Crystal & Symmetry & Method & Result \\
\hline
hexagonal PdZrSi & P-62m, No. 189 & GGA-PBEsol & volume of the unit cell 145.2 Å³; number of formula units Z 3 \\
cubic calcium zirconate & Pm-3m, No. 221 & vdW-DF-cx & cell volume 69.25 Å³; number of atoms in the cell 5 \\
MoFe2B4 & Immm & GGA-PBE & conventional cell volume (Z = 2) 116.2 Å³ \\
monoclinic NbTiSe4 & P2/m, No. 10 & vdW-DF3-opt2 & volume of the unit cell 128.8 Å³; number of atoms in the cell 6 \\
orthorhombic Ni2Co3CuTa2 & Cmmm, No. 65 & HSE & volume of the conventional unit cell (Z = 2) 190.3 Å³; volume per atom 11.90 Å³ \\
CsCl-type ZrCu & - & DFT-LDA & unit-cell volume (2 atoms) 32.47 Å³ \\
cubic Fe21Mo2B6 & Fm-3m, No. 225 & r²SCAN & unit-cell volume (Z = 4) 1212 Å³ \\
monoclinic AlAu2Pd8 & C2/m, No. 12 & r²SCAN & cell volume V (22 atoms) 334.8 Å³; volume per atom 15.22 Å³ \\
orthorhombic Cr5O12 & Pbcn, No. 60 & r2SCAN+U & cell volume V (Z = 4) 960.8 Å³; volume per atom 14.13 Å³ \\
rhombohedral AlTi2B6 & R-3m, No. 166 & GGA-PBE & volume of the conventional unit cell (hexagonal axes) 230.3 Å³; number of formula units Z 3 \\
α-tetrathiafulvalene (C6H4S4) & - & rVV10 & unit-cell volume (Z = 2) 380.4 Å³ \\
monoclinic TiLuO3Cl & C2/m, No. 12 & CHGNet 0.3.0+D3(BJ) (machine-learned potential) & unit cell volume 343.4 Å³; number of formula units Z 4; volume per atom 14.31 Å³ \\
cubic Ag3Pd & Pm-3m, No. 221 & r²SCAN & cell volume 66.40 Å³; number of formula units Z 1 \\
La2C2Te & C2/m & r²SCAN & unit cell volume (Z = 2) 237.5 Å³; volume per atom 23.75 Å³ \\
tetragonal Sn2AgTe3 & P4/mmm, No. 123 & r²SCAN & unit cell volume (Z = 2) 353.4 Å³; volume per atom 29.45 Å³ \\
monoclinic SiGe & Pm, No. 6 & GFN1-xTB (tight binding) & unit-cell volume 185.0 Å³; number of atoms in the cell 8 \\
TiMoN2 & P63/mmc & GGA-PBEsol & cell volume V 77.14 Å³; number of atoms in the cell 8 \\
monoclinic Zn3MgSe4 & C2/m, No. 12 & PET-MAD-S 1.6 (machine-learned potential) & cell volume V 311.9 Å³; number of formula units Z 2 \\
orthorhombic InScGaN3 & Imm2, No. 44 & PET-OMat-S+D3(BJ) (machine-learned potential) & volume of the conventional unit cell (Z = 2) 134.8 Å³ \\
LaPd3 & P63/mmc & r²SCAN & volume of the unit cell (16 atoms) 298.6 Å³ \\
tetragonal Al4PbSrTe8 & P422, No. 89 & PET-MAD-S 1.6 (machine-learned potential) & volume of the unit cell 463.3 Å³; number of atoms in the cell 14; volume per atom 33.09 Å³ \\
orthorhombic NiCu3Co4 & Immm, No. 71 & GGA-PBEsol & unit-cell volume (16 atoms) 172.1 Å³ \\
hexagonal Sn2GePb & P-6m2, No. 187 & PET-OMAD-S (machine-learned potential) & conventional cell volume 264.7 Å³; number of formula units Z 2 \\
tetragonal SnCaAs2 & I-42d, No. 122 & GGA-PBEsol & volume of the unit cell 455.1 Å³; number of formula units Z 4; volume per atom 28.44 Å³ \\